Computed values

DFT (PBEsol) predicts that Heusler Co2FeSn (Fm-3m, #225) has a net magnetic moment of 5.55 μB per formula unit. r2SCAN+rVV10 gives the V-Nb-Fe compound V3NbFe2 (P4/mmm, #123) (remark: doubtful) a total spin moment per formula unit of 0.43 μB. r2SCAN+D3(BJ) predicts that vanadium tin sulfide (VSnS4) (P2/c, #13) (remark: another spin order may be lower) has a magnetic moment per formula unit of 1.00 μB. MGGAC predicts that LiEuBi (P63/mmc) (remark: another spin order may be lower) has a magnetic moment per formula unit of 7.00 μB. DFT-LDA predicts that manganese diboride (P6/mmm, #191) (remark: not the ground state) has a total spin moment per formula unit of 1.62 μB. DFT (r2SCAN) predicts that tantalum germanide (Ta5Ge) (P2/m, #10) has a magnetic moment of 0.00 μB per formula unit. DFT (r2SCAN) predicts that magnesium chromium sulfide (MgCr4S8) (F-43m, #216) has a magnetic moment of 10.00 μB per formula unit. r2SCAN+U gives magnesium indium chromium fluoride (MgIn2CrF6) (I4/mmm, #139) a total magnetic moment of 4.0 μB per formula unit. DFT (r2SCAN) gives calcium titanium tin oxide (Ca4TiSn3O12) (P-1, #2) a magnetic moment per formula unit of 0.00 μB. DFT (PBE) gives titanium niobium vanadium nitride (Ti2Nb3VN6) (Cm, #8) a total spin moment of 0.35 μB/formula unit. DFT (r2SCAN) gives the Mn-Ni-Zn compound MnNiZn (I4mm, #107) a magnetic moment per formula unit of 4.32 μB. DFT (r2SCAN) gives the Fe-Pt-Cu compound FePt2Cu (I4/mmm, #139) a magnetic moment of 4.0 μB/formula unit.